Simulation summary

Task: estimate the DFT (r2SCAN) result for IrPtGe (space group F-43m).
Answer: Ir 5d PDOS per atom integrated over occupied states 8.1, occupied Ir 5d band center relative to the Fermi level -2.69 eV, Pt 5d PDOS per atom integrated over occupied states 9.0, occupied Pt 5d band center relative to the Fermi level -3.74 eV, Ge 4s PDOS per atom integrated over occupied states 1.4 and occupied Ge 4s band center relative to the Fermi level -10.22 eV